Li₅Nb₆O₁₈ (space group P1, #1)
functional: r²SCAN
enthalpy of formation: -2.7 eV/atom

ZrPdCu (space group P4/nmm, #129)
functional: r2SCAN+rVV10
enthalpy of formation: -0.5 eV/atom

PrEuCuS₃ (space group Pnma, #62)
functional: r²SCAN
enthalpy of formation: -1.9 eV/atom

Sr4RhGa3 (space group Pmm2)
functional: r²SCAN
enthalpy of formation: -0.5 eV/atom

Mg4CuZn (space group I422)
functional: PBEsol
enthalpy of formation: -0.1 eV/atom

Cs2Pa(BO3)2 (space group R-3m)
functional: r²SCAN
enthalpy of formation: -2.8 eV/atom

Cu₂HgSiO₄ (space group I-42m, #121)
functional: r2SCAN+rVV10
enthalpy of formation: -1.3 eV/atom

La₃HF₂Cl₆ (space group Cm, #8)
functional: r2SCAN+D3(BJ)
enthalpy of formation: -3.0 eV/atom